DFT results

Si6C5Ge (P3m1) | DFT (LDA) | cell volume (12 atoms): 138.5 Å³ | volume per atom: 11.54 Å³
CdZn2O3 (I-4m2) | DFT-PBEsol | conventional cell volume: 158.1 Å³ | number of atoms in the cell: 12